Ag4AlF7 (C2/m) by r2SCAN (remark: elastically unstable) → C46 -2.9 GPa
trigonal BaBiAsO6 (P312), at 300 K by r2SCAN → lattice heat conductivity 4.7 W/mK, κ_lat without phonon-isotope scattering 4.7 W/mK, lattice thermal conductivity at a grain size of 100 nm 3.4 W/mK, thermal diffusivity α (lattice only) 2.3 mm²/s, volumetric heat capacity at constant volume 2.04 MJ/(m³ K), heat-capacity-weighted anharmonic linewidth (% of frequency) 1.4
BaSb (P-62m) by r²SCAN+rVV10 → ΔEf -1.22 eV atom⁻¹
monoclinic LiCdInO3 (P21/m) by r2SCAN → minimum In–O interatomic distance 2.11 Å, minimum Li–O interatomic distance 2.11 Å, minimum Cd–O interatomic distance 2.21 Å
RbSr4(BO3)3 (Ama2) by r2SCAN (remark: without LO-TO splitting) → highest-frequency Γ mode without LO–TO splitting 1283 cm⁻¹
orthorhombic HgIn4Te3 (Pmn21), (100) surface plane, top layer half a layer of In, then 2 Te and, on the other side, top layer half a layer of In, then HgIn2Te by r²SCAN+rVV10 → averaged surface energy E_surf 0.41 J m⁻², mean direction-averaged surface stress (tensile positive) 0.2 N/m
tetragonal CaRuBN (P4/nmm) by r2SCAN → occupation n_4d per Ru atom 7.3, occupied Ru 4d band center relative to the Fermi level -2.76 eV, occupation n_2p per B atom 2.1, occupied B 2p band center relative to the Fermi level -4.42 eV, occupation n_2p per N atom 4.4, occupied N 2p band center relative to the Fermi level -3.37 eV
monoclinic Ge5Si5C2 (Cm) by PET-OMat-S (machine-learned potential) → volume per atom 17.9 Å^3/atom
monoclinic BaFePoO6 (C2) by r²SCAN+U shifted to the HSE06 gap → calculated absorption onset energy minus bandgap 0.12 eV, direct absorption onset at α = 10 μm⁻¹ 3.08 eV, direct absorption coefficient at 589 nm 6.9 per μm, photovoltaic efficiency limit of a 0.5 μm film from direct optical transitions 18.7 %
tetragonal Ca4La2Sb3O2 (I4/mmm) by r²SCAN+rVV10 → C11 101 GPa, C12 50.0 GPa, C13 26.9 GPa, C33 128 GPa, C44 30.1 GPa, C66 62.0 GPa
tetragonal Ta2GaSb3 (P-4m2) by r2SCAN (remark: metallic, and in good metals electrons carry most of the heat) → ratio of bulk modulus to shear modulus 1.53, longitudinal wave velocity 4.69 km/s, transverse sound velocity 2.78 km/s, average sound velocity 3.07 km/s, characteristic Debye temperature Θ 335 K, minimum lattice thermal conductivity κ_min 0.76 W/mK
tetragonal MoFeNiRh (I-4m2) by r2SCAN → shear modulus of elasticity 106 GPa, modulus of elasticity in tension 276 GPa, Poisson's ratio 0.31, volumetric mass density 10.1 g/cm3, bulk modulus B 236 GPa, universal anisotropy 1.3
monoclinic TiNiSnS3 (P21/m), ultrathin sheet, 1 layer by rVV10 → cleavage energy Ecl 0.75 J m⁻²
rhombohedral BiSc3(BO3)4 (R32), conduction-band electrons by r²SCAN + SOC → peak thermoelectric power factor per relaxation time at room temperature 7.1 ×10¹⁰ W/(m K² s), peak thermoelectric power factor per relaxation time at 600 K 12 ×10¹⁰ W/(m K² s), peak thermoelectric power factor per relaxation time at 900 K 13 ×10¹⁰ W/(m K² s)
trigonal Ge3Si2C (P3m1) by PBEsol (remark: without LO-TO splitting) → highest-frequency Γ mode without LO–TO splitting 738 cm⁻¹
hexagonal Er5NiPb3 (P63/mcm) by r2SCAN → C11 133 GPa, C12 50.0 GPa, C13 38.5 GPa, C33 90.6 GPa, C44 36.6 GPa